Simulation summary

crystal & symmetry & system & theory & specific surface energy [J/m2] \\
\hline
TaNbN3 & Pmmn & (001) surface plane & r2SCAN meta-GGA & 1.5 \\